DFT results

Fm-3m TiN(100) on Pnma FeB(110)
functional: r²SCAN+rVV10
W_sep: 2.19 J/m^2
d_min (film–substrate): 2.14 Å
work function of TiN minus that of FeB: -2.12 eV

1L-WSi2N4/1L-MoTeSe
functional: r²SCAN+rVV10
E_b: 19.3 meV/Å^2
interlayer distance d: 3.41 Å
interfacial dipole shift: -0.156 eV

triclinic C9H13N3O (space group No. 2)
functional: r²SCAN+rVV10
principal EFG component V_zz at the O site: -13.4 ×10²¹ V/m²
η of the EFG at O: 0.55
abs(C_Q) for O: 8.26 MHz
position of the highest-frequency peak in the oxygen NQR spectrum: 2.36 MHz

monoclinic C10H15NO3 (space group No. 4)
functional: r²SCAN+rVV10 shifted to the HSE06 gap
n(0): 1.64
high-frequency relative permittivity: 2.69
589 nm refractive index: 1.65
static electronic birefringence: 0.046
birefringence at 589 nm: 0.052
Abbe number (ν_d): 62

tetragonal Sr2Ni4InGe3 (space group No. 115)
functional: r²SCAN
energy width ΔE of the hyperbolic window: 0.00 eV
average interband ε₂ between 800 and 2500 nm: 34

Pn-3m Ag2O(110) on Pm-3m LaAlO3(110)
functional: r²SCAN+rVV10 with HSE06 band edges
valence band lineup (Ag2O measured from LaAlO3): 1.44 eV
conduction band lineup (Ag2O measured from LaAlO3): -2.39 eV

cubic copper ditelluride (space group No. 205)
functional: r²SCAN
intrinsic resistivity at 300 K: 72.0 micro-ohm cm

rhombohedral CaMo6Te8 (space group No. 148)
functional: r²SCAN+rVV10
mean atoms-in-molecules (AIM) basin volume for Ca: 15.0 Å^3
mean atoms-in-molecules (AIM) basin volume for Mo: 15.4 Å^3
mean atoms-in-molecules (AIM) basin volume for Te: 33.2 Å^3

rhombohedral ScAlN2 (space group No. 166)
functional: LDA
theoretical lowest direct bandgap: 2.432 eV

Tl3ScSb2Te6 (space group C2/m)
functional: r²SCAN+rVV10
mean energy of the filled antimony 5s states measured from the valence band edge: -8.97 eV
number of 5p electrons per antimony atom in filled states: 2.7
number of 5s electrons per tellurium atom in filled states: 1.8
mean energy of the filled tellurium 5s states measured from the valence band edge: -11.18 eV
number of 5p electrons per tellurium atom in filled states: 4.4
mean energy of the filled tellurium 5p states measured from the valence band edge: -2.59 eV

orthorhombic GdReB4(100) surface (space group No. 55), top layer B (out of GdReB2), then B, GdReB (out of GdReB2) and B
functional: r²SCAN
direction-averaged surface stress (tensile positive): 1.8 N/m

Na3As-type rubidium antimonide
functional: HSE06
theoretical smallest direct gap: 0.77 eV
theoretical band gap with SOC: 0.59 eV
theoretical smallest same-k valence-to-conduction gap with SOC: 0.65 eV
observed: Rb3Sb (cubic): band gap = 1.0 eV (p-type); Rb3Sb (β, Fm-3m): band gap = 1.0 eV

rhombohedral Ti2Al2Hf2C5 (space group No. 166), Si at the C position (5-fold site), 1/15 substitution
functional: LDA
remark: doubtful: it includes the strain energy of another functional's geometry
energy of substitution: 0.92 eV

tetragonal La2YbS4 (space group No. 122)
functional: r²SCAN
theoretical band gap E_g: 0.41 eV

tetragonal Sr3Cu2Sc2O5S2 (space group No. 139)
functional: r²SCAN
remark: has imaginary modes
minimum phonon frequency (negative if imaginary): -60 cm^-1
highest phonon frequency ω_max: 805 cm^-1
zone-center wavenumber ν_LO of the highest longitudinal mode: 805 cm^-1

cubic CoAsTe (space group No. 198)
functional: r²SCAN
shortest Co–As bond length: 2.43 Å
shortest Co–Te bond length: 2.54 Å

tetragonal FeRh2Pt9 (space group No. 123)
functional: r²SCAN
principal EFG component V_zz at the Fe site: -0.42 ×10²¹ V/m²
η of the EFG at Fe: 0.00

Ca2FeAl2Si3O12(OH) (space group P21/m)
functional: r²SCAN+U and HSE06
low-frequency dielectric constant: 14.8

CrB-type HfNi
functional: r²SCAN
CIE 1976 lightness: 78
a* (CIELAB colour): 0.00
b* (CIELAB color): 2
C*_ab: 2

rhombohedral silicon oxide phosphate (space group No. 148), O interstitial
functional: r²SCAN with HSE06 band edges
remark: further charges may be stable
charge-state transition level (-1/0) referenced to the VBM: 2.85 eV
charge-state transition level (-1/0) under the CBM: 5.00 eV
charge-state transition level (-2/-1) referenced to the VBM: 4.31 eV
charge-state transition level (-2/-1) under the CBM: 3.53 eV

hexagonal TiCrAs (space group No. 189)
functional: r²SCAN + SOC
magnetocrystalline anisotropy constant: 0.18 MJ/m³
magnetocrystalline anisotropy energy: 0.050 meV per magnetic atom
anisotropy field: 0.83 T
magnetic hardness parameter κ: 0.87
theoretical maximum energy product: 59 kJ/m³
total spin magnetisation (μ₀M_spin): 0.54 T

tetragonal Ni8In2Bi (space group No. 123)
functional: r²SCAN
principal EFG component V_zz at the In site: -1.67 ×10²¹ V/m²
η of the EFG at In: 0.00
abs(C_Q) for In: 31.3 MHz
position of the highest-frequency peak in the indium NQR spectrum: 5.21 MHz
principal EFG component V_zz at the Bi site: -22.3 ×10²¹ V/m²
η of the EFG at Bi: 0.00

tetragonal Cd2HgS2Te (space group No. 119), Zn at the Cd position, 1/10 substitution
functional: r²SCAN
unit-cell parameter a: 4.332 Å
unit-cell edge length c: 18.02 Å
average distance from the dopant site to its 4 nearest neighbors: 2.505 Å
change in average atomic volume: -1.570 %

C10H18O4 (space group P-1)
functional: r²SCAN+rVV10 shifted to the HSE06 gap
direct absorption onset at α = 1 μm⁻¹: 6.32 eV
theoretical onset energy in excess of the band gap E_g: 1.38 eV
direct absorption onset at α = 10 μm⁻¹: 6.46 eV
direct absorption coefficient at 589 nm: 0.00 per μm
maximum theoretical PV efficiency for a 0.5-micrometer-thick absorber (direct absorption only): 0.0 %